DFT results

formula & space group & system & theory & remark & result \\
\hline
monoclinic Ba-La-Ir compound BaLa$_{3}$Ir & C2/m, #12 & - & r2SCAN & - & volume 40.6 Å³ per atom \\
AgScSe2 & P-3m1 & Ag vacancy & HSE06 & - & transition level above valence band (0/-1) 0.01 eV; transition level below conduction band (0/-1) 1.51 eV \\
tetragonal Sc-Ta-Ir compound Sc$_{2}$TaIr$_{9}$ & P4/mmm, #123 & - & r2SCAN & - & colour CIELAB (L*) 78; colour CIELAB (a*) 5; colour CIELAB (b*) -2; colour CIELAB (C*) 5 \\
orthorhombic Ba$_{2}$C$_{2}$F$_{3}$O$_{6}$Y & Pbcn, #60 & Cl-for-O substitution (ClO), Wyckoff position 8d at (0.09, 0.48, 0.89), chemical potential limit that minimizes the defect formation energy & r2SCAN with HSE06 band edges & further charges may be stable & formation energy with Fermi level at valence band top (charge +1) -0.15 eV; formation energy with Fermi level at valence band top (charge 0) 3.88 eV; formation energy with Fermi level at valence band top (charge -1) 7.84 eV \\
triclinic CaGa$_{2}$Ge$_{2}$O$_{8}$ & P$\bar{1}$, #2 & - & r2SCAN+rVV10 & - & largest acousto-optic figure of merit for longitudinal sound 3.29 10⁻¹⁵ s³/kg; largest Brillouin figure n⁷p²/ρv 92.7 10⁻⁹ m² s/kg; change of the mean refractive index with pressure 5.41 10⁻³ per GPa; largest stress-optic coefficient 11.82 per TPa \\
matlockite-type BrCaF & - & - & r2SCAN & - & r2SCAN gap without the coupling 5.75 eV \\
cubic ordered Ta$_{0.5}$Nb$_{0.5}$Mn$_{2}$ & F$\bar{4}$3m, #216 & - & r2SCAN & - & volume 14.0 Å³ per atom \\
MgCd5S3Te3 & P3m1 & on the lattice of MgHg5S3Te3 & r2SCAN & - & bulk modulus 44 GPa \\